orthorhombic Cs3AuGe4 [Pmmn] / HSE / calculated VBM–CBM gap 1.34 eV
Cu2HgSnTe4 [Ama2] / M06-2X / calculated VBM–CBM gap 2.83 eV
LiLa2MoO6 [P21/c] / HSE / calculated VBM–CBM gap 1.64 eV
tetragonal ordered BaZr0.25Ti0.75O3 [I4mm] / HSE / calculated VBM–CBM gap 3.54 eV
rhombohedral RbPt2S3 [R-3m] / HSE / calculated VBM–CBM gap 2.25 eV
MgHgTe2 [I-42d] / DFT-LDA / calculated VBM–CBM gap 0.60 eV
AlAsO4 [I-4], on the lattice of AlPO4 / HSE06@PBE / calculated VBM–CBM gap 6.62 eV
orthorhombic ordered SnZnTe1.25Se0.75 [Cmm2] / DFT-LDA / calculated VBM–CBM gap 0.00 eV